Computed values

[PBEsol+DMFT] ZrTiGe in P-62m: electronic heat capacity coefficient γ = 4.788 mJ/(mol K²)
[PBEsol+DMFT] Hf2ZrV2Se10 in C2/m, #12: electronic heat capacity coefficient γ = 68.59 mJ/(mol K²)
[PBEsol+DMFT] LaRh2Si2 in I4/mmm, (100) surface, 6.1 Å film: electronic heat capacity coefficient γ = 8.890 mJ/(mol K²)
[PBEsol+DMFT] MoSi in P4/nmm, #129: electronic heat capacity coefficient γ = 1.502 mJ/(mol K²)